| Formula | Space group | Method | Result |
|---|---|---|---|
| In2SnTe | Pmn21 | PET-OMAD-S (machine-learned potential) | volume of the conventional unit cell (8 atoms) 285.8 Å³; volume per atom 35.72 Å³ |
| monoclinic MgSO$_3$·5H$_2$O | #8 | r2SCAN+rVV10 | volume of the conventional unit cell (40 atoms) 399.6 Å³; volume per atom 9.990 Å³ |
| trigonal V$_2$O | #164 | N12 | unit cell volume 30.62 Å³; number of formula units Z 1; volume per atom 10.21 Å³ |
| HfTi3N4 | R-3m | PET-OMAD-S (machine-learned potential) | volume of the unit cell (hexagonal axes) 235.7 Å³; number of atoms in the cell 24; volume per atom 9.823 Å³ |
| theta-copper dialuminide | - | PBE+D3 | unit cell volume (12 atoms) 171.1 Å³ |
| Ca3Ni9Zn4In2 | Amm2 | r2SCAN meta-GGA | unit-cell volume (Z = 2) 560.9 Å³; volume per atom 15.58 Å³ |
| trigonal Si$_4$CGe$_3$ | #156 | HSE06 hybrid DFT | unit cell volume (8 atoms) 147.5 Å³ |
| Sc4AsS3 | R-3m | r2SCAN meta-GGA | unit cell volume (hexagonal axes, Z = 3) 442.1 Å³; volume per atom 18.42 Å³ |
| tetragonal antiperovskite Cr$_3$AsN | - | DFT (PBE) | unit-cell volume 229.0 Å³; number of atoms in the cell 20 |
| cubic TiSnSr$_2$O$_6$ | #225 | rigid-ion Morse (force field) | conventional cell volume (Z = 4) 509.4 Å³; volume per atom 12.73 Å³ |
| monoclinic Bi$_3$SbTe$_6$ | #6 | rev-vdW-DF2 | unit cell volume (Z = 1) 342.8 Å³ |
| monoclinic ZrHf$_4$Se$_{10}$ | #12 | CHGNet 0.3.0+D3(BJ) (machine-learned potential) | unit cell volume 722.7 Å³; number of atoms in the cell 30; volume per atom 24.09 Å³ |
| Pb4GeS2Se3 | R-3m | HSE06 hybrid DFT | cell volume (hexagonal axes) 802.6 Å³; number of atoms in the cell 30 |
| Rb2CrCl5 | I4mm | r2SCAN+rVV10 | volume of the unit cell 472.0 Å³; number of formula units Z 2 |
| trigonal Al$_3$RuNi$_2$ | #164 | DFT-LDA | cell volume V 71.67 Å³; number of formula units Z 1; volume per atom 11.95 Å³ |
| rhombohedral sodium tantalate | #161 | r2SCAN meta-GGA | volume of the unit cell (hexagonal axes) 355.0 Å³; number of atoms in the cell 30 |
| tetragonal AlIn$_2$P$_3$ | #119 | MACE-MPA-0 (machine-learned potential) | volume of the conventional unit cell (12 atoms) 293.9 Å³ |
| tetragonal Al$_2$LuLaO$_6$ | #123 | HSE06 hybrid DFT | volume of the unit cell 102.7 Å³; number of atoms in the cell 10; volume per atom 10.27 Å³ |
| CsCl-type AgLa | - | SCAN | unit cell volume 54.57 Å³; number of formula units Z 1 |
| alpha-titanium | - | AM05 | unit cell volume (2 atoms) 33.33 Å³ |
| In2Al2P3Sb | R3m | PET-OMat-S (machine-learned potential) | conventional cell volume (hexagonal axes) 611.9 Å³; number of formula units Z 3; volume per atom 25.50 Å³ |
| trigonal CsGeO$_6$I | #149 | DFT (PBEsol) | unit cell volume 150.8 Å³; number of atoms in the cell 9; volume per atom 16.75 Å³ |
| Cs2NaAuO2 | Ibam | r2SCAN meta-GGA | cell volume V 563.8 Å³; number of atoms in the cell 24 |
| Ta | Im-3m | r2SCAN meta-GGA | cell volume V (2 atoms) 36.31 Å³; volume per atom 18.15 Å³ |
| monoclinic GaAl$_2$Se$_3$ | #12 | HSE06+D3 | cell volume V 612.9 Å³; number of formula units Z 4 |
| trigonal Sn$_3$TiHfS$_5$Se$_5$ | #156 | PBE+D3(BJ) | unit cell volume (15 atoms) 344.1 Å³ |
| tetragonal Ni$_3$CoFe$_2$Mn$_2$ | #99 | DFT (PBEsol) | cell volume 83.58 Å³; number of atoms in the cell 8; volume per atom 10.45 Å³ |
| tetragonal TlGaSrS$_4$ | #125 | DFT-LDA | unit cell volume (14 atoms) 322.8 Å³ |
| orthorhombic BiInPo | #62 | r2SCAN+rVV10 | unit cell volume (12 atoms) 432.5 Å³ |
| TaNb | Cmmm | r2SCAN meta-GGA | cell volume 72.16 Å³; number of formula units Z 2 |
| monoclinic Bi$_2$Sr | #12 | r2SCAN+rVV10 | conventional cell volume 443.0 Å³; number of formula units Z 4 |
| trigonal AlInN$_2$ | #156 | DFT (PBE) | unit-cell volume (4 atoms) 53.01 Å³ |